At the r2SCAN+rVV10 level, a-Ge19Sb49S32 (remark: a learned potential made the glass) shows a density of 4.92 g/cm3.

At the r²SCAN level, SrAl3Si (space group I4mm) shows a density of 3.09 g/cm3, an E_hull (compound itself excluded from the hull) of 51 meV per atom, a cohesive energy Ec of 3.71 eV/atom and a density of states at the Fermi level of 0.32 per eV per atom.

According to r²SCAN, HgMg3Te2Se2 (space group Cmm2) has a density of 4.679 g/cm3, an average nearest-neighbor distance ⟨dNN⟩ of 2.661 angstrom, a lattice parameter along the a axis of 8.844 angstrom, a unit-cell edge length b of 8.853 angstrom, a c-axis lattice parameter of 6.226 angstrom and an average distance from Se to its 4 nearest neighbors of 2.638 angstrom.

At the r²SCAN level, ScTiN2 (space group P4/mmm) shows a density of 4.83 g/cm3, an E_hull (compound itself excluded from the hull) of 38 meV per atom and a density of states at the Fermi level of 0.28 per eV per atom.

According to r2SCAN+rVV10, a-Si0.87Zr0.13O0.918N0.721 (remark: a learned potential made the glass) has a density of 3.042 g/cm3, a tensile modulus of 137.354 GPa, an average cation coordination of 4.185, an average bond length of 1.758 angstrom and a per-atom formation energy of -2.108 eV/atom.

At the r²SCAN level, Ni4Pt5 (space group C2/m) shows a density of 16.61 g/cm3, an E_hull (compound itself excluded from the hull) of 39 meV per atom, a cohesive energy Ec of 5.31 eV/atom and a density of states at the Fermi level of 1.07 per eV per atom.

At the PBEsol level, FeB2 (space group Pnma) shows a density of 6.10 g/cm3 and an E_hull (compound itself excluded from the hull) of -69 meV per atom.

Measurements on CoSbS (Pmn21) find a density of 6.89 g/cm³ (costibite, calculated from cell, X-ray). According to r²SCAN, costibite CoSbS has a density of 6.91 g/cm3, a cohesive energy Ec of 3.74 eV/atom and a density of states at the Fermi level of 0.043 per eV per atom.

At the r2SCAN+rVV10 level, Sb5S8 (space group F-43m) shows a density of 3.98 g/cm3, an E_hull (compound itself excluded from the hull) of 125 meV per atom, a cohesive energy Ec of 3.15 eV/atom and a density of states at the Fermi level of 0.40 per eV per atom.

At the r²SCAN level, SrPtSbO6 (space group P312) shows a density of 6.42 g/cm3.

According to r²SCAN, amorphous Ni55P23Ta17W5 (remark: a learned potential made the glass) has a density of 10.6 g/cm3.

At the PBEsol level, Sc7Ga2Te2 (space group C2/m) shows a density of 4.90 g/cm3, an E_hull (compound itself excluded from the hull) of 28 meV per atom and a density of states at the Fermi level of 1.13 per eV per atom.

According to r²SCAN, Cu3Au (space group I4/mmm) has a density of 12.34 g/cm3, an E_hull (compound itself excluded from the hull) of -5 meV per atom, a cohesive energy Ec of 3.81 eV/atom and a density of states at the Fermi level of 0.28 per eV per atom.

According to r²SCAN, Fe82Co6Zr6B6 amorphous alloy (remark: a learned potential made the glass) has a density of 7.52 g/cm3.

At the r²SCAN level, HfTi2Pt4As4 (space group I-42m) shows a density of 10.49 g/cm3, an average nearest-neighbor distance ⟨dNN⟩ of 2.556 angstrom, a lattice parameter along the a axis of 6.042 angstrom, a c-axis lattice parameter of 11.75 angstrom and an average As-site bond length (first coordination sphere) of 2.723 angstrom.

According to r2SCAN+rVV10, amorphous Al89Si11 oxynitride with 42% N (remark: a learned potential made the glass) has a density of 3.09 g/cm3.

At the r²SCAN level, InGa2 (space group P6_3/mmc) (remark: elastically unstable) shows a density of 6.69 g/cm3.

At the r2SCAN+rVV10 level, a-Si23As18Te18Se41 (remark: a learned potential made the glass) shows a density of 3.97 g/cm3.

According to r2SCAN+rVV10, RbSrBi6 (space group Fm-3m) has a density of 9.23 g/cm3, a cohesive energy Ec of 2.56 eV/atom and a density of states at the Fermi level of 0.543 per eV per atom.

According to r²SCAN, Ir5Sn4Po2 (space group P-3m1) has a density of 12.85 g/cm3, an E_hull (compound itself excluded from the hull) of 45 meV per atom, a cohesive energy Ec of 4.97 eV/atom and a density of states at the Fermi level of 0.46 per eV per atom.

At the r²SCAN level, Hf3Ti3Ru4Ir2 (space group P4/mmm) shows a density of 12.83 g/cm3, an average nearest-neighbor distance ⟨dNN⟩ of 2.731 angstrom, a lattice parameter along the a axis of 4.495 angstrom, a c-axis lattice parameter of 9.403 angstrom and a mean distance between the titanium site and the 8 closest atoms of 2.740 angstrom.

In experiments on Ca2Hf7O16 (R-3), the density is 8.346 g/cm³ (powder). According to r²SCAN, Ca2Hf7O16 (space group R-3) has a density of 8.64 g/cm3 and a cohesive energy Ec of 7.51 eV/atom.

At the r²SCAN level, AgUS3 (space group Pnma) shows a density of 6.51 g/cm3, an E_hull (compound itself excluded from the hull) of 81 meV per atom and a cohesive energy Ec of 4.51 eV/atom.

At the r²SCAN level, Co5Si6 (space group Immm) shows a density of 6.377 g/cm3, an average nearest-neighbor distance ⟨dNN⟩ of 2.336 angstrom, a lattice parameter along the a axis of 3.883 angstrom, a unit-cell edge length b of 5.399 angstrom, a c-axis lattice parameter of 11.51 angstrom and an average Si-site bond length (first coordination sphere) of 2.537 angstrom.